First-principles data

We ran HSE06 on the point defect Mo_W in Co2WSi2 (I4/mmm, tetragonal) (1 of 5 replaced) and found that its substitutional energy is -0.61 eV.